Compound & Space group & Theory & Remark & Magnetic moment per formula unit [μB] \\
\hline
MnAu5 & Cmmm & PBEsol & other calculations of this phase find no net moment & 4.32 \\
YMnAl & P4/nmm & r2SCAN & - & 0.00 \\
Li2AgP & P63/mmc & r2SCAN & - & 0.00 \\
FrOsF6 & R-3m & MS0 & other calculations of this phase find no net moment & 3.00 \\
Fe8Ga & I4/mmm & PBEsol+SOC & - & 18.58 \\
Co5Ge3 & Cmmm & r2SCAN & other calculations of this phase find no net moment & 3.96 \\
NiPSe3 & C2/m & optB86b-vdW & not the ground state & 1.42 \\
PrTlTe2 & R-3m & r2SCAN & other calculations of this phase find no net moment & 2.05 \\